Calculated properties

## UHBr6 [P-1]
r2SCAN+rVV10 shifted to the HSE06 gap results
direct absorption onset at α = 1 μm⁻¹: 3.24 eV
theoretical offset of the absorption onset above the band gap: 0.51 eV
direct absorption onset at α = 10 μm⁻¹: 3.57 eV
optical absorption coefficient for vertical transitions at a wavelength of 589 nm: 0.00 per μm
ideal solar cell efficiency for a 0.5 μm thick absorber with direct absorption only: 2.6 %

## ZnFe(CO3)2 [P-1]
r2SCAN+U results
elastic tensor component C45: 6.0 GPa
elastic tensor component C46: -4.3 GPa
elastic tensor component C56: -0.7 GPa

## ZnMnGa4Se8 [C2], temperature: 300 K
r2SCAN+rVV10 results
κ_ph: 6.2 W m-1 K-1
isotope-pure lattice thermal conductivity (LTC): 6.4 W m-1 K-1
lattice thermal conductivity at a grain size of 100 nm: 3.2 W m-1 K-1
thermal diffusivity of the lattice: 3.8 mm²/s
C_V: 1.62 MJ/(m³ K)
C_v-weighted anharmonic phonon linewidth as % of frequency: 0.80

## Sr4Sb3 [I-43d]
r2SCAN+rVV10 results
principal EFG component V_zz at the Sr site: -2.01 ×10²¹ V/m²
EFG asymmetry (Sr): 0.00
absolute value of eQV_zz/h at the strontium nucleus: 14.9 MHz
maximum strontium nuclear quadrupole resonance (NQR) frequency: 2.48 MHz
principal EFG component V_zz at the Sb site: 4.71 ×10²¹ V/m²
EFG asymmetry (Sb): 0.00